Formula & Symmetry & Functional & Result \\
\hline
BiCu2AlSe4 & I-42m & r2SCAN+rVV10 & nearest neighbours (Al–Se) 2.40 Å; nearest neighbours (Cu–Se) 2.43 Å; nearest neighbours (Bi–Se) 2.83 Å \\
MnMoF6 & R-3 & r2SCAN+U & nearest neighbours (Mo–F) 1.97 Å; nearest neighbours (Mn–F) 2.11 Å \\
Mg5Pd6Al & Immm & r2SCAN & nearest neighbours (Pd–Al) 2.63 Å; nearest neighbours (Mg–Pd) 2.69 Å \\
KH2SCl & Pmma & r2SCAN+rVV10 & nearest neighbours (H–S) 1.36 Å; nearest neighbours (H–Cl) 2.39 Å; nearest neighbours (K–Cl) 3.10 Å \\
ErNiSi2 & Cmcm & r2SCAN & nearest neighbours (Ni–Si) 2.24 Å; nearest neighbours (Er–Si) 2.98 Å \\
Ca4Al5Ge6 & Cmc2_1 & r2SCAN & nearest neighbours (Al–Ge) 2.51 Å; nearest neighbours (Ge–Ge) 2.56 Å; nearest neighbours (Ca–Ge) 2.97 Å \\
BaEuCd4 & P6/mmm & r2SCAN & nearest neighbours (Cd–Cd) 2.95 Å; nearest neighbours (Eu–Cd) 3.36 Å; nearest neighbours (Ba–Cd) 3.79 Å \\
CrGe & P213 & r2SCAN & nearest neighbours (Cr–Ge) 2.47 Å \\
FePt4ZnGa2 & P4/mmm & r2SCAN & nearest neighbours (Fe–Pt) 2.66 Å; nearest neighbours (Pt–Ga) 2.66 Å; nearest neighbours (Pt–Zn) 2.68 Å \\
Cu3CoS4 & I-42m & r2SCAN & nearest neighbours (Co–S) 2.18 Å; nearest neighbours (Cu–S) 2.25 Å \\
KB3N2H12 & Cmcm & r2SCAN & nearest neighbours (N–H) 1.02 Å; nearest neighbours (B–H) 1.21 Å; nearest neighbours (K–H) 2.61 Å \\
Fe2TaIn & Fm-3m & r2SCAN & nearest neighbours (Fe–In) 2.69 Å; nearest neighbours (Fe–Ta) 2.69 Å \\